{"compound": "Mg₆Ca₆Sr", "space_group": "Immm, orthorhombic", "method": "r2SCAN meta-GGA", "zz component of the Sr electric-field-gradient tensor in its principal axis system [×10²¹ V/m²]": -0.95, "Sr quadrupolar asymmetry parameter η_Q": 0.36, "Sr quadrupolar coupling constant C_Q (absolute value) [MHz]": 6.99, "highest-frequency Sr NQR line [MHz]": 1.15}
{"compound": "RuCaGe₃", "space_group": "I4mm, tetragonal", "method": "r2SCAN meta-GGA", "zz component of the Ca electric-field-gradient tensor in its principal axis system [×10²¹ V/m²]": 0.63, "Ca quadrupolar asymmetry parameter η_Q": 0.00, "Ca quadrupolar coupling constant C_Q (absolute value) [MHz]": 0.624, "highest-frequency Ca NQR line [MHz]": 0.134, "zz component of the Ru electric-field-gradient tensor in its principal axis system [×10²¹ V/m²]": 2.49, "Ru quadrupolar asymmetry parameter η_Q": 0.00}
{"compound": "C8H6Cl3NO", "space_group": "Pc", "method": "r2SCAN+rVV10", "zz component of the O electric-field-gradient tensor in its principal axis system [×10²¹ V/m²]": -15.2, "O quadrupolar asymmetry parameter η_Q": 0.23, "O quadrupolar coupling constant C_Q (absolute value) [MHz]": 9.41, "highest-frequency O NQR line [MHz]": 2.79, "zz component of the N electric-field-gradient tensor in its principal axis system [×10²¹ V/m²]": -7.48, "N quadrupolar asymmetry parameter η_Q": 0.41}
{"compound": "SnAlTi₂", "space_group": "P4/mmm, tetragonal", "method": "r2SCAN meta-GGA", "zz component of the Ti electric-field-gradient tensor in its principal axis system [×10²¹ V/m²]": 3.40, "Ti quadrupolar asymmetry parameter η_Q": 0.75, "Ti quadrupolar coupling constant C_Q (absolute value) [MHz]": 20.3, "highest-frequency Ti NQR line [MHz]": 4.09, "zz component of the Al electric-field-gradient tensor in its principal axis system [×10²¹ V/m²]": -3.11, "Al quadrupolar asymmetry parameter η_Q": 0.00}
{"compound": "AlGa₂Pd₄Ca", "space_group": "R-3m, rhombohedral", "method": "r2SCAN meta-GGA", "zz component of the Ca electric-field-gradient tensor in its principal axis system [×10²¹ V/m²]": -1.33, "Ca quadrupolar asymmetry parameter η_Q": 0.00, "Ca quadrupolar coupling constant C_Q (absolute value) [MHz]": 1.31, "highest-frequency Ca NQR line [MHz]": 0.281, "zz component of the Ga electric-field-gradient tensor in its principal axis system [×10²¹ V/m²]": 6.92, "Ga quadrupolar asymmetry parameter η_Q": 0.00}
{"compound": "Ag6Al", "space_group": "I4/mmm", "method": "r2SCAN meta-GGA", "zz component of the Al electric-field-gradient tensor in its principal axis system [×10²¹ V/m²]": -0.27, "Al quadrupolar asymmetry parameter η_Q": 0.00, "Al quadrupolar coupling constant C_Q (absolute value) [MHz]": 0.953, "highest-frequency Al NQR line [MHz]": 0.286}
{"compound": "Ir₂NiYB", "space_group": "P4/mmm, tetragonal", "method": "r2SCAN meta-GGA", "zz component of the Y electric-field-gradient tensor in its principal axis system [×10²¹ V/m²]": -4.56, "Y quadrupolar asymmetry parameter η_Q": 0.00, "zz component of the Ni electric-field-gradient tensor in its principal axis system [×10²¹ V/m²]": 3.99, "Ni quadrupolar asymmetry parameter η_Q": 0.00, "Ni quadrupolar coupling constant C_Q (absolute value) [MHz]": 15.6, "highest-frequency Ni NQR line [MHz]": 7.82}
{"compound": "AuAgLa₂Si₂", "space_group": "P-6m2, hexagonal", "method": "r2SCAN meta-GGA", "zz component of the La electric-field-gradient tensor in its principal axis system [×10²¹ V/m²]": -2.04, "La quadrupolar asymmetry parameter η_Q": 0.00, "La quadrupolar coupling constant C_Q (absolute value) [MHz]": 10.2, "highest-frequency La NQR line [MHz]": 2.18, "zz component of the Ag electric-field-gradient tensor in its principal axis system [×10²¹ V/m²]": 21.7, "Ag quadrupolar asymmetry parameter η_Q": 0.00}